[DFT-PBEsol] orthorhombic ZrGeO4 in Cmmm, orthorhombic, (001) plane strained biaxially by +1.5%: lowest optical phonon at the zone centre (negative if imaginary) = 141.2 cm⁻¹, mean electronic relative permittivity = 4.994, long-wavelength refractive index (mean over directions) = 2.235
[MACE-MPA-0 (machine-learned potential)] rhombohedral In3ScO6 in R-3, rhombohedral: lowest optical phonon at the zone centre (negative if imaginary) = 90.23 cm⁻¹